According to optB88-vdW, C15 ZrCo2 has a conventional cell volume of 325.4 Å³ and a number of formula units Z of 8. At the PBEsol level, VNbS4 (Cmmm, orthorhombic) shows a conventional cell volume (12 atoms) of 218.8 Å³. According to r2SCAN, BaCu2Sb2 (I4/mmm, tetragonal) has a conventional cell volume (30 atoms) of 712.5 Å³. At the B3LYP level, Mo shows a conventional cell volume of 31.98 Å³ and a number of atoms in the cell of 2. According to PBEsol, Sc2Te3 (R-3c) has a conventional cell volume (hexagonal axes, 30 atoms) of 875.1 Å³ and a volume per atom of 29.17 Å³. According to PET-OMAD-S (machine-learned potential), BAl4As4Sb (Imm2, orthorhombic) has a conventional cell volume (20 atoms) of 439.8 Å³. At the PBEsol level, Ti2CrIr (P4/mmm, tetragonal) shows a conventional cell volume (Z = 1) of 55.51 Å³ and a volume per atom of 13.88 Å³. According to PBEsol, In4Ga2ScAlO12 (P1, triclinic) (remark: doubtful: it relaxed to a cell whose proportions differ from the given one's by over 8%) has a conventional cell volume (Z = 1) of 241.4 Å³. At the r2SCAN level, Ga3PAs2 (Pmm2, orthorhombic) shows a conventional cell volume (Z = 2) of 262.5 Å³ and a volume per atom of 21.88 Å³. According to HSEsol, KCaInSb2 (I-4m2) has a conventional cell volume of 340.9 Å³, a number of formula units Z of 2 and a volume per atom of 34.09 Å³. According to MACE-MPA-0 (machine-learned potential), TiNb2Ga3 (P2/m) has a conventional cell volume (6 atoms) of 97.48 Å³. According to vdW-DF-cx, KIrS2 (P63/mmc, hexagonal) has a conventional cell volume (8 atoms) of 157.5 Å³. At the r2SCAN+rVV10 level, Cd3In2S6 (P3m1) shows a conventional cell volume of 266.5 Å³ and a number of formula units Z of 1. At the PBEsol level, VAlNAs (P3m1, trigonal) shows a conventional cell volume of 62.32 Å³ and a number of formula units Z of 1. At the r2SCAN+D4 level, spinel FeV2O4 shows a conventional cell volume of 583.5 Å³ and a number of formula units Z of 8. At the PET-OMat-S (machine-learned potential) level, Tl2Se (P-3m1, trigonal) shows a conventional cell volume (3 atoms) of 106.5 Å³ and a volume per atom of 35.52 Å³. According to r2SCAN, rutile NbO2 has a conventional cell volume (Z = 2) of 70.63 Å³. According to r2SCAN, TaIrSn (F-43m, cubic) has a conventional cell volume of 237.6 Å³ and a number of atoms in the cell of 12. At the PBE level, Ba2ZrTiO6 (P4mm, tetragonal) shows a conventional cell volume of 142.9 Å³, a number of formula units Z of 1 and a volume per atom of 14.29 Å³. According to PET-MAD-S 1.6 (machine-learned potential), Ga7P2N4Sb (R3m) has a conventional cell volume (hexagonal axes) of 680.4 Å³ and a number of atoms in the cell of 42. According to PBE+U, SrMg3Ni2O6 (Cm, monoclinic) has a conventional cell volume of 260.9 Å³ and a number of atoms in the cell of 24. According to HSE06, Ca4NiPt3Ga2 (Cm, monoclinic) has a conventional cell volume of 419.4 Å³ and a number of formula units Z of 2. According to GFN1-xTB (tight binding), rock salt PbSe (Fm-3m, cubic) has a conventional cell volume of 208.1 Å³ and a number of atoms in the cell of 8. At the PBE level, zinc blende HgS shows a conventional cell volume (8 atoms) of 214.8 Å³ and a volume per atom of 26.85 Å³.